At the r²SCAN+U level, BaMo₂P₄O₁₄ (C2/c) (at a temperature of 600 K) shows a 50% quantile of the κL-weighted phonon frequency distribution for a 100 nm grain size of 64 cm⁻¹ and a 90% quantile of the κL-weighted phonon frequency distribution for a 100 nm grain size of 305 cm⁻¹. According to r²SCAN + spin-orbit coupling, mobile holes (h⁺) in stannite GaZn₂CuS₄ has a thermoelectric power at 900 K and a carrier density of 1e+18 cm⁻³ of 788 μV/K, a thermoelectric power at 900 K and a carrier density of 1e+19 cm⁻³ of 590 μV/K, a thermoelectric power at 900 K and a carrier density of 1e+20 cm⁻³ of 393 μV/K and a thermoelectric power at 900 K and a carrier density of 1e+21 cm⁻³ of 204 μV/K. According to rev-vdW-DF2, As₂Te₃ (arsenic(III) telluride) (C2/m) (remark: doubtful: it relaxed to a cell whose proportions differ from the given one's by over 8%) has an elastic constant C33 of 45.19 GPa, an elastic constant C44 of 13.48 GPa and a Poisson's ratio (Voigt–Reuss–Hill average) of 0.267. According to DFT (r2SCAN), InRu₃V₂ (P4/mmm) (remark: metallic, and in good metals electrons carry most of the heat) has a carrier thermal conductivity at room temperature according to the Wiedemann–Franz law of 6.6 W m-1 K-1, a bulk-to-shear modulus ratio of 2.30, a P-wave velocity VP of 5.77 km/s, a transverse speed of sound of 3.03 km/s, a vm of 3.39 km/s, a ΘD of 414 K and a lower limit of lattice thermal conductivity of 1.1 W m-1 K-1. According to DFT (r2SCAN), CsCl-type GdCd (Pm-3m) has an imaginary part of the interband dielectric function at 0.5 eV of 31, an imaginary part of the interband dielectric function at 0.75 eV of 37, an imaginary part of the interband dielectric function at 1 eV of 29, an imaginary part of the interband dielectric function at 1.25 eV of 23, an imaginary part of the interband dielectric function at 1.5 eV of 18 and an imaginary part of the interband dielectric function at 2 eV of 17. At the r²SCAN+D3(BJ) level, 2H β-gallium(II) selenide (-0.75% strain applied along the [1-100] axis) shows a lowest zone-centre optic mode frequency (negative when imaginary) of 17.68 cm⁻¹. According to DFT (r2SCAN), AlFe₇ (I4/mmm) has a V/N of 11.9 A^3/atom. According to DFT-PBEsol, Na2SnI4 (Cmmm) has an arithmetic mean of the Voigt and Reuss shear moduli of 6.66 GPa, an E_Hill of 16.70 GPa, a Poisson's ratio (Voigt–Reuss–Hill average) of 0.253, a polycrystalline P-wave velocity of 2.169 km/s, a transverse elastic wave velocity in the polycrystal of 1.247 km/s and a Debye temperature from elastic constants of 123.5 K. At the DFT (r2SCAN) level, RhCd₂O₄ (Pbam) shows a shortest Rh–O bond length of 1.99 angstrom and a shortest Cd–O bond length of 2.27 angstrom. At the DFT (r2SCAN) level, Zn₂Au₃Y (P6₃/mmc) shows an average volume of yttrium atoms by Bader partitioning of 15.1 Å^3, an average volume of gold atoms by Bader partitioning of 22.9 Å^3 and an average volume of zinc atoms by Bader partitioning of 13.7 Å^3. At the DFT (r2SCAN) level, LaCu3Zn2 (P6/mmm) shows an unsigned quadrupole coupling constant (QCC) of Cu of 11.1 MHz, a Cu NQR frequency ν_NQR (highest line) of 5.69 MHz, a zinc electric field gradient (Vzz) of -4.44 ×10²¹ V/m², an EFG asymmetry parameter η at the Zn site of 0.00, an unsigned quadrupole coupling constant (QCC) of Zn of 13.1 MHz and a Zn NQR frequency ν_NQR (highest line) of 3.93 MHz. According to HISS, Al₃Ga₂PSb₄ (R3m) has a theoretical lowest direct band-gap energy E_dir of 1.011 eV.